Compound & Space group & Case & experiment & Functional & Remark & Result \\
\hline
KPbBP2O8 & Cc & - & KPbBP2O8 (I-42d): density 4.185 g/cm³ (single crystal, calculated from X-ray cell, X-ray diffraction) & r2SCAN meta-GGA & - & ρ 4.11 g/cm3; E$_{compound}$ − E$_{competing}$ phases -16 meV per atom; E$_{coh}$ per atom 5.40 eV per atom \\
Ta$_{5}$Rh$_{4}$Pd & No. 123 & - & - & r2SCAN meta-GGA & - & Pd-site V$_{zz}$ -4.69 ×10²¹ V/m²; Pd quadrupolar asymmetry parameter η$_{Q}$ 0.00; modulus of the palladium nuclear quadrupole coupling e²Qq/h 74.8 MHz; highest pure quadrupole resonance frequency of palladium 22.4 MHz \\
Ti$_{12}$Zn$_{3}$Sn & No. 47 & - & - & r2SCAN meta-GGA & - & ΔH$_{f}$ -0.17 eV per atom \\
V$_{7}$Fe & No. 139 & - & - & HSE06 hybrid DFT & - & density of states within about 0.2 eV of the Fermi energy 0.746 states/eV per atom \\
Zr$_{2}$TiZn$_{3}$ & No. 123 & - & - & r2SCAN meta-GGA & - & shortest Ti–Zn distance 2.71 Å; shortest Zr–Zn distance 2.86 Å \\
TaCo$_{2}$In & No. 225 & - & - & DFT (PBEsol) & - & incompressibility 204 GPa \\
CsBeBrCl2 & Cc & +1.2% uniaxial strain along [100] & - & HSE06+BSE & - & electron–hole binding energy of the lowest direct excitonic state 0.885 eV; E$_{opt}$ (first bright exciton) 5.563 eV; index of refraction at 589 nm (excitons included) 1.768 \\
Ba2InGaO5 & Imma & Ga on In's site, in the growth that favours it most & - & r2SCAN with HSE06 band edges & - & defect formation energy at the valence band maximum (q = +2) 0.98 eV; defect formation energy at the valence band maximum (q = 0) 0.68 eV \\
Mo$_{3}$Rh$_{2}$Ni & No. 187 & - & - & HSE06 hybrid DFT & - & lowest zone-center optical phonon frequency (negative if imaginary) 69.52 cm-1 \\
Y$_{2}$PdO$_{4}$ & No. 61 & absolute temperature 600 K & - & r2SCAN meta-GGA & - & median mean free path Λ of thermal energy carriers 7.8 nm; κ-weighted median phonon speed 2.9 km s⁻¹; median lifetime of heat-carrying phonons 2.7 ps \\
Ca$_{5}$Sn$_{2}$P$_{6}$ & No. 55 & - & - & r2SCAN meta-GGA & - & incompressibility 53 GPa \\
ZrTiZn$_{4}$ & No. 216 & - & - & PET-OMat-S (machine-learned potential) & - & isotropic aggregate V$_{P}$ 5.116 km s⁻¹; speed of sound (shear waves, polycrystal) 2.938 km s⁻¹; Θ$_{D}$ (elastic) 385.4 K \\
(NH$_{4}$)$_{2}$Ge$_{7}$O$_{15}$ & No. 15 & - & - & r2SCAN meta-GGA & - & electron effective mass for density of states calculations 0.42 mₑ; effective density of states in the conduction band at room temperature 6.9e+18 cm^-3; spacing of the two lowest CBs 0.75 eV; effective mass (holes) 8.5 mₑ; valence band DOS mass 7.9 mₑ; valence band effective density of states N$_{v}$ at room temperature 5.5e+20 cm^-3 \\
Li$_{2}$FeV(PO$_{4}$)$_{2}$ & No. 11 & - & - & r2SCAN+U & - & ⟨V$_{Bader}$⟩(Li) 3.1 Å^3; ⟨V$_{Bader}$⟩(Fe) 10.1 Å^3; ⟨V$_{Bader}$⟩(V) 10.7 Å^3; ⟨V$_{Bader}$⟩(P) 2.8 Å^3; ⟨V$_{Bader}$⟩(O) 14.2 Å^3 \\
rhombohedral As$_{2}$Te$_{3}$ & - & electrons as charge carriers & - & HSE06+SOC & - & Seebeck coefficient (1e+18 cm⁻³ doping, 300 K) -377 uV/K; Seebeck coefficient (1e+19 cm⁻³ doping, 300 K) -198 uV/K; Seebeck coefficient (1e+20 cm⁻³ doping, 300 K) -90 uV/K; Seebeck coefficient (1e+21 cm⁻³ doping, 300 K) -40 uV/K \\
VAu4 & I4/m & (101) surface, ending in Au over Au and V & - & r2SCAN meta-GGA & - & local magnetic moment of the topmost V atoms 2.38 μ_B \\
Ca2CuWO6 & P21/c & - & - & r2SCAN+U & - & calculated direct gap E$_{g}$^dir 1.92 eV; calculated energy gap including spin-orbit interaction 1.85 eV \\
ScCu2 & I4/mmm & - & - & r2SCAN meta-GGA & - & Sc-site V$_{zz}$ 0.50 ×10²¹ V/m²; Sc quadrupolar asymmetry parameter η$_{Q}$ 0.00; modulus of the scandium nuclear quadrupole coupling e²Qq/h 2.64 MHz; highest pure quadrupole resonance frequency of scandium 0.567 MHz; Cu-site V$_{zz}$ -1.06 ×10²¹ V/m²; Cu quadrupolar asymmetry parameter η$_{Q}$ 0.00 \\
K$_{2}$Ru(SO$_{4}$)$_{2}$·6H$_{2}$O & No. 14 & - & - & r2SCAN shifted to the HSE06 gap & - & direct-transition absorption onset at α = 1 × 10⁴ cm⁻¹ 7.27 eV; calculated absorption onset relative to the band gap 3.14 eV; direct-transition absorption onset at α = 10 × 10⁴ cm⁻¹ 8.72 eV; α$_{direct}$ at λ = 589 nm 0.00 per μm; ideal solar conversion efficiency of a 0.5 micron thick PV cell without phonon-assisted absorption 0.0 % \\
Ag$_{2}$AlBO$_{4}$ & No. 82 & absolute temperature 300 K & - & r2SCAN meta-GGA & - & phonon frequency below which 50% of the heat is carried for a grain size of 100 nm 88 cm-1; phonon frequency below which 90% of the heat is carried for a grain size of 100 nm 392 cm-1 \\
B in place of Si at the interface of SiO2 on Si(110), abrupt model & - & 1.59×10¹⁴ per cm² & - & HSE06 hybrid DFT & a nearly equal site gives another shift; an idealized interface; this method failed its lab check & solute segregation energy ΔE$_{seg}$ referenced to a bulk-like site in Si -0.05 eV \\
C$_{12}$H$_{9}$N$_{3}$O$_{2}$S & No. 2 & - & - & r2SCAN+rVV10 & - & ΔH$_{f}$ -0.07 eV per atom \\
Ti$_{4}$NbNi$_{4}$P$_{4}$ & No. 87 & - & - & r2SCAN meta-GGA & - & modulus of the niobium nuclear quadrupole coupling e²Qq/h 12.6 MHz; highest pure quadrupole resonance frequency of niobium 2.09 MHz; Ni-site V$_{zz}$ 2.69 ×10²¹ V/m²; Ni quadrupolar asymmetry parameter η$_{Q}$ 0.17; modulus of the nickel nuclear quadrupole coupling e²Qq/h 10.5 MHz; highest pure quadrupole resonance frequency of nickel 5.29 MHz \\
Fe$_{3}$Rh$_{2}$Pt$_{3}$ & No. 71 & - & - & r2SCAN meta-GGA & - & calculated energy gap including spin-orbit interaction 0.00 eV \\
TaB$_{2}$ & No. 164 & substitutional rhenium impurity at the tantalum site (ReTa), substitution level 1/18 & - & PET-MAD-S 1.6 (machine-learned potential) & - & substitution energy 2.61 eV \\
LaRuRh$_{2}$B & No. 123 & - & - & DFT (PBEsol) & - & mean atomic volume 15.0 Å3/atom \\
MgMn2O4 & I41/a & - & MgMn2O4 (I41/amd): Curie-Weiss temperature -500 K; MgMn2O4 (spinel): Néel temperature 49 K & r2SCAN+U & - & Néel point 64 K; mean-field estimate of the ordering temperature 92 K; paramagnetic Curie–Weiss temperature -63 K; spin-wave bandwidth 15 meV; speed of the fastest magnons 4.2 km s⁻¹; minimum spin-wave velocity 3.1 km s⁻¹ \\
CsPuVI$_{6}$ & No. 149 & - & - & r2SCAN+U+rVV10 & - & m(Pu) 4.94 μ_B; m(V) 2.70 μ_B; m(I) -0.03 μ_B \\
Ag$_{9}$Pt & No. 123 & - & - & r2SCAN meta-GGA & - & ΔH$_{f}$ -0.01 eV per atom \\
CaYSe2 & P4/mmm & - & - & r2SCAN meta-GGA & - & ρ(300 K) 23.9 micro-ohm cm \\
NiPd$_{4}$Cu$_{3}$ & No. 123 & - & - & r2SCAN meta-GGA & metallic, and in good metals electrons carry most of the heat & B/G 3.43; v$_{l}$ 4.76 km s⁻¹; v$_{t}$ 2.18 km s⁻¹; v$_{m}$ 2.46 km s⁻¹; Debye characteristic temperature 309 K; minimum phonon thermal conductivity 0.91 W/m-K \\
MgB$_{4}$ & No. 62 & - & - & r2SCAN meta-GGA & - & electron Fröhlich coupling constant 0.724; electron polaron binding energy 26 meV; electron-polaron mass m$_{pol}$ 0.65 mₑ; Fröhlich α (holes) 0.546; hole polaron binding energy 18 meV; effective mass of the hole polaron 0.29 mₑ \\